K2CaMnV2O8 (P-3m1)
functional: HSE06 hybrid DFT
remark: another spin order may be lower
net magnetic moment: 5.00 μB/formula unit